Ca2LaSi4 in Immm was studied in r2SCAN, where its 5d orbital population per La atom (occupied states) equals 2.4, its occupied La 5d band centre relative to EF equals -2.44 eV, its 4f orbital population per La atom (occupied states) equals 0.2, its occupied La 4f band centre relative to EF equals -1.46 eV, its 3p orbital population per Si atom (occupied states) equals 3.2 and its occupied Si 3p band centre relative to EF equals -3.34 eV. Within r²SCAN+U, Sr2LaMn3O9 in C2/c is found to have a Bader volume averaged over Sr sites of 14.9 Å³, a Bader volume averaged over La sites of 16.9 Å³, a Bader volume averaged over Mn sites of 6.8 Å³ and a Bader volume averaged over O sites of 11.5 Å³. Within r2SCAN, F on O's site next to Ge on Y's site in cubic Y2O3 in Ia-3 (remark: some electrons of F_O–Ge_Y(-4) may be the host's own; the host may rearrange around F_O–Ge_Y(-4)) is found to have a (-2/-4) defect level above the top of the valence band of 4.74 eV. Within r2SCAN, Hf3Ir2AuAl3 in P-62m is found to have an elastic constant C11 of 296 GPa, an elastic constant C12 of 118 GPa, an elastic constant C13 of 133 GPa, an elastic constant C33 of 223 GPa and an elastic constant C44 of 107 GPa.